According to DFT-r2SCAN, a neutral vacancy on the Cu sublattice in Ti₅Cu₂Al₃ [P-1] (30-atom cell) has an average outward relaxation of the first-neighbor shell around the defect of 0.013 Å and a greatest distance moved by any host atom of 0.112 Å.